DFT results

Task: estimate the r2SCAN+rVV10 result for monoclinic C<sub>2</sub>H<sub>2</sub>F<sub>3</sub>KO<sub>4</sub>S (P2<sub>1</sub>/c).
Answer: K 3p orbital occupancy per atom 6.0, VBM-referenced center of mass of the occupied K 3p partial DOS -10.58 eV, H 1s orbital occupancy per atom 0.7, VBM-referenced center of mass of the occupied H 1s partial DOS -4.88 eV, C 2p orbital occupancy per atom 2.1 and VBM-referenced center of mass of the occupied C 2p partial DOS -6.04 eV

Q: What does r2SCAN+U give for orthorhombic BiO<sub>4</sub>W (Cmcm)?
A: The magnetic moment per atom is 0.2 μB per atom.